First-principles data

Rh2 Ru1 Ti1 (P4/mmm, no. 123), cell parameters taken from TiRuNi2
functional: LAK
density of states within about 0.2 eV of the Fermi energy: 0.958 states/eV per atom
average Fermi velocity: 4.255 10⁵ m/s